amorphous SiO2/largely crystalline HfO2 with a layer of Sm oxide at 10.9×10¹⁴ cations/cm²; DFT-r2SCAN (remark: a learned potential made the glass; this method failed its lab check); V_th shift: -0.687 V; added thickness: 4.173 Å; energy relative to the crystalline oxide, normalised per cation: -0.146 eV